Calculated properties

* C2/m TaSb2(001) on P21/c ZrO2(11-1): r²SCAN+rVV10 shortest interfacial contact distance 2.05 Å, interface dipole potential step ΔV -0.128 eV
* P-3m1 Pr2O2Se(0001) on I-42d CuBS2(110): r²SCAN+rVV10 work of separation (WoS) 0.71 J/m2, shortest interfacial contact distance 1.39 Å, interface dipole potential step ΔV -1.25 eV
* PdAl2 (space group Fm-3m, #225), shear strain of +2.25% between the [110] and [001] directions: HSE06 hybrid DFT density of states within about 0.2 eV of the Fermi energy 0.328 states/eV per atom, average band velocity magnitude at E_F 12.40 10⁵ m/s, strain energy per atom 1.512 meV per atom, shear stress σ_s 1.145 GPa
* MgGeP2 (space group P-4m2, #115): r2SCAN meta-GGA highest LO frequency of the IR-active modes 438 1/cm
* Tl2WCl6 (space group I4/mmm, #139): r²SCAN+U+rVV10 d_NN(W–Cl) 2.37 Å, d_NN(Tl–Cl) 3.40 Å
* a-HfO2 covered by Cd3Ta: r²SCAN with HSE06 band edges (remark: a learned potential made the glass; doubtful) barrier height Φ_Bp 4.18 eV
* Mg3NbIr4 (space group P4/mmm, #123): BEEF-vdW density of states within about 0.2 eV of the Fermi energy 0.235 states/eV per atom
* LuSi (space group Cmcm, #63): MS2 ΔE_f -0.7 eV/atom
* YLuCl2F4 (space group I4/mmm, #139): r2SCAN meta-GGA (remark: doubtful) directionally averaged hole effective mass (harmonic mean) 2.377 mₑ
* half-Heusler MgCuSb (space group F-43m): r2SCAN meta-GGA mean vibrational wavenumber of the Mg sublattice 208 1/cm, mean vibrational wavenumber of the Cu sublattice 144 1/cm, mean vibrational wavenumber of the Sb sublattice 124 1/cm
* ZrCrSi2 (space group Pbam), (110) surface, ending in 2 Si over 2 Zr: r2SCAN meta-GGA local magnetic moment of the topmost Cr atoms 2.83 μB
* VMoPt2 (space group Cmmm, #65): r²SCAN + spin-orbit coupling orbital moment of V for a-axis magnetisation 0.015 μB, orbital moment of Mo for a-axis magnetisation -0.005 μB, V orbital magnetic moment (spin quantization axis along c) -0.002 μB
* La2CuGe6 (space group Amm2): r2SCAN meta-GGA hyperbolic bandwidth 0.00 eV, mean imaginary part of the interband dielectric function from 800 to 2500 nm 46
* MgLi2SiS2Se2 (space group C2, #5): PET-MAD-S 1.6 (machine-learned potential) polycrystalline shear modulus in the Voigt-Reuss-Hill approximation 19.47 GPa, modulus of elasticity (Hill average) 50.58 GPa, ν_H 0.299, polycrystalline P-wave velocity 4.949 km s⁻¹, S-wave velocity of the polycrystalline material 2.651 km s⁻¹, Debye temperature Θ_D from the average sound velocity 316.5 K
* In6P5Sb (space group C222, #21): r2SCAN meta-GGA mass per unit volume 4.918 g/cc, average distance from each atom to its closest neighbor 2.584 Å, unit cell dimension a 6.017 Å, cell parameter along the b axis 18.01 Å, unit cell dimension c 6.016 Å, mean distance between the antimony site and the 4 closest atoms 2.760 Å
* HgAs2O6 (space group P-31m, #162), conduction-band electrons: r²SCAN + spin-orbit coupling thermopower S with 1e+18 carriers/cm³ at 300 K -304 μV/K, thermopower S with 1e+19 carriers/cm³ at 300 K -129 μV/K, thermopower S with 1e+20 carriers/cm³ at 300 K -34 μV/K
* Cs2SnSe3 (space group C2/m), electrons: HSE06 + spin-orbit coupling maximum S²σ/τ at 300 K 5.5 ×10¹⁰ W/(m K² s), maximum S²σ/τ at 600 K 13 ×10¹⁰ W/(m K² s), maximum S²σ/τ at 900 K 18 ×10¹⁰ W/(m K² s)
* Ba3Ag4Zn2 (space group C2/m, #12): r2SCAN meta-GGA mean Bader atomic volume of barium 29.5 Å3, mean Bader atomic volume of silver 31.0 Å3, mean Bader atomic volume of zinc 25.5 Å3
* C3H6N8O (space group P21/c, #14): r²SCAN+D3(BJ) minimum first-shell coordination distance d_min of N 1.022 Å, maximum first-shell N–neighbour separation r_max 1.387 Å
* Sr2Mg16Al (space group R3m, #160): r2SCAN meta-GGA product of resistivity and electron mean free path along the least favourable axis 26.0 ×10⁻¹⁶ Ω m²
* C6H8N4O6S2 (space group C2/c, #15): HSE06 hybrid DFT calculated VBM–CBM gap 4.8 eV
* YMgPdZn (space group F-43m, #216): r2SCAN meta-GGA mean imaginary part of the interband dielectric function from 800 to 2500 nm 26
* InTe2 (space group P-3m1, #164), -0.5% isotropic strain within the (10-10) plane: DFT-LDA volume 29 Å³ per atom
* Sc2CF2 (space group P-3m1, #164): r²SCAN+rVV10 shifted to the HSE06 gap real part of the refractive index at 589 nm with the electric field perpendicular to c 3.22, refractive index along the c axis at 589 nm 2.49